DFT results

rock-salt LaN (Fm-3m) by r2SCAN0 → unit-cell volume 148.2 Å³, number of formula units Z 4
RuCu3 (Pm-3m) by SevenNet-0 (machine-learned potential) → conventional cell volume (Z = 1) 50.38 Å³, volume per atom 12.60 Å³
Co4LuB4 (P4_2/nmc) by r2SCAN → unit cell volume 169.0 Å³, number of formula units Z 2
BiSn4Au3Ba2 (P-4m2) by r2SCAN → volume of the conventional unit cell 281.3 Å³, number of formula units Z 1
K2RbScCl6 (Fm-3m) by PBE → volume of the conventional unit cell 1380 Å³, number of atoms in the cell 40
Ba2SeTe (Pmmn) by PBEsol → volume of the unit cell 307.4 Å³, number of formula units Z 2
Sn3GeS6Se2 (C2/m) by PBE → unit cell volume (24 atoms) 590.7 Å³
Sc3IrIn2Al3 (P-62m) by r2SCAN → cell volume V (Z = 1) 175.4 Å³
ZrCs2F4Br2 (P4/mmm) by PET-MAD-S 1.6 (machine-learned potential) → unit-cell volume 226.7 Å³, number of formula units Z 1
Hg2C (Fm-3m) by HSE06 → unit cell volume 214.0 Å³, number of formula units Z 4
Mg2Ni3Cu (R-3m) by r2SCAN → cell volume V (hexagonal axes) 235.6 Å³, number of formula units Z 3, volume per atom 13.09 Å³
Ta2PtAl5 (P4/mmm) by PBEsol → conventional cell volume (8 atoms) 125.9 Å³
YLa5Ge2N2 (P4mm) by r2SCAN → unit cell volume 240.4 Å³, number of formula units Z 1
Sr3Ca5Hf4O16 (C2) by r2SCAN → unit cell volume 862.4 Å³, number of atoms in the cell 56
ZnCa5O6 (C2/m) by r2SCAN → volume of the conventional unit cell 313.7 Å³, number of formula units Z 2
Sn2In2IBr5 (Cm) by PBEsol → volume of the unit cell 698.5 Å³, number of atoms in the cell 20, volume per atom 34.93 Å³
ZnLi2Si (F-43m) by SCAN → unit-cell volume (Z = 4) 215.1 Å³, volume per atom 13.45 Å³
FeB-type hafnium monosilicide (Pnma) by SevenNet-l3i5 (machine-learned potential) → cell volume V (Z = 4) 137.3 Å³
MnCeK2O4 (P2/m) by r2SCAN+U → unit cell volume 124.1 Å³, number of atoms in the cell 8
PdK2BrCl3 (Amm2) by PET-MAD-S 1.6 (machine-learned potential) → unit cell volume 422.8 Å³, number of formula units Z 2
silver hexathiohypodiphosphate (P312) by r2SCAN+rVV10 → conventional cell volume (12 atoms) 258.4 Å³
AuMgSb (P6_3/mmc) by PBEsol → unit cell volume (6 atoms) 134.8 Å³
VSr3O5 (P4/ncc) by r2SCAN → unit cell volume (Z = 4) 559.1 Å³
WC-type niobium nitride by PET-OMat-S (machine-learned potential) → unit cell volume (Z = 1) 22.22 Å³